First-principles data

compound & symmetry & functional & result \\
\hline
C9H7I2Mo & P-1, #2 & r2SCAN+rVV10 & hull distance 178 meV atom⁻¹; cohesive energy (E_coh) 4.99 eV atom⁻¹; volumetric mass density 3.11 g/cm³; formation energy per atom including spin-orbit coupling -0.007 eV atom⁻¹ \\
Fr3V2Br9 & P63/mmc & r2SCAN+U+rVV10 & hull distance 0.0 meV atom⁻¹; volumetric mass density 5.25 g/cm³; formation energy per atom including spin-orbit coupling -1.527 eV atom⁻¹ \\